La2Zn4GeSi3 [P-4m2] by DFT-r2SCAN -> energy above hull 57 meV/atom, cohesive energy 3.62 eV/atom, states at Fermi level 0.26 per eV per atom, unenhanced Sommerfeld coefficient 6.2 mJ/(mol K²), density 6.06 g/cm³
HfTaMnFe [#216] by DFT-r2SCAN -> energy above hull 95 meV/atom, cohesive energy 5.63 eV/atom, states at Fermi level 0.21 per eV per atom, unenhanced Sommerfeld coefficient 1.92 mJ/(mol K²), density 13.35 g/cm³, formation energy with spin-orbit coupling -0.089 eV/atom
TaMoGaC [#187] by DFT-r2SCAN -> energy above hull 89 meV/atom, cohesive energy 6.36 eV/atom, states at Fermi level 0.38 per eV per atom, unenhanced Sommerfeld coefficient 3.56 mJ/(mol K²), density 10.81 g/cm³, formation energy with spin-orbit coupling -0.347 eV/atom
Zr2RhIr3Si4 [#115] by DFT-r2SCAN -> energy above hull 26 meV/atom, cohesive energy 6.70 eV/atom, states at Fermi level 0.50 per eV per atom, unenhanced Sommerfeld coefficient 11.9 mJ/(mol K²), density 10.32 g/cm³, formation energy with spin-orbit coupling -1.004 eV/atom
La2MgHf [#123] by DFT-r2SCAN -> energy above hull 170 meV/atom, cohesive energy 3.88 eV/atom, states at Fermi level 0.98 per eV per atom, unenhanced Sommerfeld coefficient 9.24 mJ/(mol K²), density 6.71 g/cm³, formation energy with spin-orbit coupling 0.100 eV/atom
TiAgGa2 [#123] by DFT-r2SCAN -> energy above hull 83 meV/atom, cohesive energy 3.59 eV/atom, states at Fermi level 0.41 per eV per atom, unenhanced Sommerfeld coefficient 3.84 mJ/(mol K²), density 7.71 g/cm³
Rb3Ce2ThSe6 [#12] by r2SCAN+rVV10 -> energy above hull 16 meV/atom, cohesive energy 4.75 eV/atom, states at Fermi level 0.69 per eV per atom, unenhanced Sommerfeld coefficient 19.6 mJ/(mol K²), density 5.28 g/cm³, formation energy with spin-orbit coupling -1.933 eV/atom
ScPd2Si [Cmcm] by DFT-r2SCAN -> energy above hull 12 meV/atom, cohesive energy 5.17 eV/atom, states at Fermi level 0.39 per eV per atom, unenhanced Sommerfeld coefficient 3.64 mJ/(mol K²), density 7.47 g/cm³
La2Co12Si7 [#174] by DFT-r2SCAN -> energy above hull 80 meV/atom, cohesive energy 5.01 eV/atom, states at Fermi level 0.66 per eV per atom, unenhanced Sommerfeld coefficient 32.6 mJ/(mol K²), density 7.19 g/cm³
Ag9GaAl2 [P4/mmm] by DFT-r2SCAN -> energy above hull 49 meV/atom, cohesive energy 2.99 eV/atom, states at Fermi level 0.27 per eV per atom, unenhanced Sommerfeld coefficient 7.8 mJ/(mol K²), density 9.05 g/cm³
CrTaSe4 [#10] by r2SCAN+rVV10 -> energy above hull 0.0 meV/atom, cohesive energy 4.66 eV/atom, states at Fermi level 0.14 per eV per atom, unenhanced Sommerfeld coefficient 1.92 mJ/(mol K²), density 6.71 g/cm³, formation energy with spin-orbit coupling -0.846 eV/atom
La6Ni3Ag [#11] by DFT-r2SCAN -> energy above hull 61 meV/atom, cohesive energy 4.22 eV/atom, states at Fermi level 0.90 per eV per atom, unenhanced Sommerfeld coefficient 21.3 mJ/(mol K²), density 6.46 g/cm³
RhIrCuGa [#216] by DFT-r2SCAN -> energy above hull 86 meV/atom, cohesive energy 5.12 eV/atom, states at Fermi level 0.83 per eV per atom, unenhanced Sommerfeld coefficient 7.80 mJ/(mol K²), density 13.48 g/cm³, formation energy with spin-orbit coupling -0.286 eV/atom
Y4PuSe5 [#71] by DFT-r2SCAN -> energy above hull 1 meV/atom, cohesive energy 5.24 eV/atom, states at Fermi level 0.54 per eV per atom, unenhanced Sommerfeld coefficient 12.8 mJ/(mol K²), density 6.81 g/cm³, formation energy with spin-orbit coupling -1.991 eV/atom
Ca2Pd4AuAs3 [#115] by DFT-r2SCAN -> energy above hull 93 meV/atom, cohesive energy 3.96 eV/atom, states at Fermi level 0.59 per eV per atom, unenhanced Sommerfeld coefficient 13.9 mJ/(mol K²), density 8.01 g/cm³, formation energy with spin-orbit coupling -0.702 eV/atom
YMnCoC2 [#119] by DFT-r2SCAN -> energy above hull 202 meV/atom, cohesive energy 5.61 eV/atom, states at Fermi level 0.45 per eV per atom, unenhanced Sommerfeld coefficient 5.25 mJ/(mol K²), density 6.59 g/cm³
WNi2Pd5 [#55] by DFT-r2SCAN -> energy above hull 75 meV/atom, cohesive energy 4.74 eV/atom, states at Fermi level 0.57 per eV per atom, unenhanced Sommerfeld coefficient 10.72 mJ/(mol K²), density 12.46 g/cm³, formation energy with spin-orbit coupling -0.012 eV/atom
MgNi3Sn2 [#191] by DFT-r2SCAN -> energy above hull 234 meV/atom, cohesive energy 3.72 eV/atom, states at Fermi level 0.65 per eV per atom, unenhanced Sommerfeld coefficient 9.24 mJ/(mol K²), density 7.25 g/cm³, formation energy with spin-orbit coupling -0.017 eV/atom
Ti4Mo3Pt [Pmmm] by DFT-r2SCAN -> energy above hull 67 meV/atom, cohesive energy 5.52 eV/atom, states at Fermi level 1.02 per eV per atom, unenhanced Sommerfeld coefficient 19.20 mJ/(mol K²), density 8.98 g/cm³, formation energy with spin-orbit coupling -0.354 eV/atom
Mo4Co2C [#227] by DFT-r2SCAN -> energy above hull 47 meV/atom, cohesive energy 5.67 eV/atom, states at Fermi level 0.52 per eV per atom, unenhanced Sommerfeld coefficient 8.54 mJ/(mol K²), density 9.60 g/cm³
Sr12Cu6In [#204] by DFT-r2SCAN -> energy above hull 66 meV/atom, cohesive energy 2.54 eV/atom, states at Fermi level 0.78 per eV per atom, unenhanced Sommerfeld coefficient 34.8 mJ/(mol K²), density 3.84 g/cm³
Mo2Cr3Fe [#166] by DFT-r2SCAN -> energy above hull 261 meV/atom, cohesive energy 4.14 eV/atom, states at Fermi level 1.05 per eV per atom, unenhanced Sommerfeld coefficient 14.82 mJ/(mol K²), density 8.69 g/cm³
Sr7In3O2 [Cmmm] by DFT-r2SCAN -> energy above hull 4 meV/atom, cohesive energy 3.43 eV/atom, states at Fermi level 0.32 per eV per atom, unenhanced Sommerfeld coefficient 9.1 mJ/(mol K²), density 4.80 g/cm³
In3Te2Se2 [C2/m] by r2SCAN+rVV10 -> energy above hull 34 meV/atom, cohesive energy 3.14 eV/atom, states at Fermi level 0.20 per eV per atom, unenhanced Sommerfeld coefficient 3.36 mJ/(mol K²), density 6.47 g/cm³, formation energy with spin-orbit coupling -0.511 eV/atom
La6CoIn2C [#148] by DFT-r2SCAN -> energy above hull 83 meV/atom, cohesive energy 4.41 eV/atom, states at Fermi level 0.71 per eV per atom, unenhanced Sommerfeld coefficient 16.7 mJ/(mol K²), density 6.34 g/cm³
TaMnPt2 [I4/mmm] by DFT-r2SCAN -> energy above hull 37 meV/atom, cohesive energy 6.32 eV/atom, states at Fermi level 0.31 per eV per atom, unenhanced Sommerfeld coefficient 2.88 mJ/(mol K²), density 17.05 g/cm³, formation energy with spin-orbit coupling -0.680 eV/atom
NbPd6Sn [#123] by DFT-r2SCAN -> energy above hull 21 meV/atom, cohesive energy 4.74 eV/atom, states at Fermi level 0.51 per eV per atom, unenhanced Sommerfeld coefficient 9.60 mJ/(mol K²), density 11.26 g/cm³, formation energy with spin-orbit coupling -0.447 eV/atom
CaIrO3 [#182] by DFT-r2SCAN -> energy above hull 84 meV/atom, cohesive energy 5.36 eV/atom, states at Fermi level 0.43 per eV per atom, unenhanced Sommerfeld coefficient 5.05 mJ/(mol K²), density 6.89 g/cm³, formation energy with spin-orbit coupling -1.838 eV/atom
LiCu2Si [#225] by DFT-r2SCAN -> energy above hull 10 meV/atom, cohesive energy 3.72 eV/atom, states at Fermi level 0.22 per eV per atom, unenhanced Sommerfeld coefficient 2.04 mJ/(mol K²), density 5.81 g/cm³
Y3Ge2 [P4/mbm] by DFT-r2SCAN -> energy above hull 80 meV/atom, cohesive energy 4.91 eV/atom, states at Fermi level 0.55 per eV per atom, unenhanced Sommerfeld coefficient 6.45 mJ/(mol K²), density 5.59 g/cm³
Rb8Tl11 [#167] by DFT-r2SCAN -> energy above hull 0.0 meV/atom, cohesive energy 1.72 eV/atom, states at Fermi level 0.22 per eV per atom, unenhanced Sommerfeld coefficient 9.7 mJ/(mol K²), density 5.89 g/cm³, formation energy with spin-orbit coupling -0.234 eV/atom
Y5MgCu4 [#123] by DFT-r2SCAN -> energy above hull 22 meV/atom, cohesive energy 3.98 eV/atom, states at Fermi level 0.66 per eV per atom, unenhanced Sommerfeld coefficient 15.6 mJ/(mol K²), density 5.40 g/cm³